With r2SCAN+U, we obtain for BaSrLaWO₆ [#16] a max. atomic-sphere spin moment m_s of 0.42 μB, an average spin splitting within 1 eV below the valence band maximum of 0.011 eV, an avg. spin splitting (CBM to CBM + 1 eV) of 0.012 eV and an energy change from the most favourable altermagnetic order to the most favourable competing order of -0.1 meV per magnetic atom.
Calculations on Ge migration by the interstitial mechanism in LaAlO3 [R-3c] (rhombohedral, charge +4) with r2SCAN meta-GGA yield a migration barrier along [1 2 1̄] of 1.35 eV and an upper limit on E_mig for 3D diffusion of 1.39 eV.
Calculations on the silver interstitial (Agᵢ) in amorphous O₆₆.₆₇Ge₃₃.₃₃ (mean over sites) with HSE06 hybrid DFT (remark: this method failed its lab check; a learned potential made the glass) yield an effective Hubbard U in charge state +1 of 4.71 eV and an effective Hubbard U in charge state 0 of -0.98 eV.
Calculations on holes in Ca11Si4O18S [I4/mmm] with r2SCAN + spin-orbit coupling yield a peak relaxation-time-normalized power factor at room temperature of 17 ×10¹⁰ W/(m K² s), a peak relaxation-time-normalized power factor at 600 K of 19 ×10¹⁰ W/(m K² s) and a peak relaxation-time-normalized power factor at 900 K of 20 ×10¹⁰ W/(m K² s).
Calculations on CaAl₂B₂₈ [#1] with r2SCAN meta-GGA yield an energy separation ΔE to the next valence band of 0.08 eV.
Calculations on C10H8AgN3O2 [P2/c] with r2SCAN + spin-orbit coupling (remark: The undoped crystal's own electrons and holes change the coefficient by 10 μV/K or more up to 10¹⁹ per cm³ at 900 K, and the second set's often at heavier doping and lower temperature too. Those values hang on the gap, and on giving electrons and holes the same relaxation time. r2SCAN usually makes a gap too narrow. HSE06 gives these bands a gap of 2.16 eV) yield an undoped Seebeck coefficient at 600 K in the density-of-states scattering model of 381 μV/K and an undoped Seebeck coefficient at 900 K in the density-of-states scattering model of 366 μV/K.
With vdW-DF-cx, we obtain for titanium-site yttrium (Y_Ti) (site 3 of 3) in Ba₂Ti₆O₁₃ [#12] (1 in 12) (remark: doubtful: it includes the strain energy of another functional's geometry) a substitutional energy of -0.58 eV.
Calculations on BiSc₆Te₅ [#12] with r2SCAN+rVV10 yield an atomic volume of 25.4 Å³ per atom.
Calculations on CaNi2Fe(PO4)3 [Imma] with r2SCAN+U yield a compression modulus of 122 GPa.
With r2SCAN+U, we obtain for YW4O12 [Fmmm] a calculated band gap of 0.00 eV.
Calculations on ZnGa3 [P4/mmm] with r2SCAN meta-GGA yield a Zn 3d PDOS at E_F (states/eV/Zn atom) of 0.011, a Ga 4s PDOS at E_F (states/eV/Ga atom) of 0.12 and a Ga 4p PDOS at E_F (states/eV/Ga atom) of 0.31.
With r2SCAN meta-GGA, we obtain for Ca3Pd2 [R-3] a maximum phonon frequency of 216 1/cm, an average phonon frequency of 123 1/cm, a Debye temperature θ_D from the average phonon frequency of 236 K, a largest phonon band gap of 8 1/cm, an E_ZPE of 22.9 meV atom⁻¹ and a specific heat at constant volume at 298 K of 0.362 kJ/(kg K).
Calculations on the (010) surface plane of Y₅ZrN₆ [#12] (15.3 Å film) with DFT (PBEsol) yield a D(E) averaged from about 0.2 eV below to about 0.2 eV above E_F of 0.216 states/eV per atom.
Calculations on LiZnBiF₆ [#143] with r2SCAN meta-GGA yield a static dielectric constant ε_0 of 22.2.
Calculations on palladium pyrophosphate [#15] with r2SCAN meta-GGA yield an optical permittivity ε_opt of 4.40, an ionic dielectric constant ε_ion of 1.89, an index of refraction of 2.10, a birefringence magnitude of 0.225, an optical reflectivity at photon energies below E_g of 0.126 and an α_el of 17.7 Å³ per formula unit.
Calculations on EuNp₄N₅ [#166] with r2SCAN meta-GGA yield a calculated band gap including spin-orbit coupling of 0.00 eV.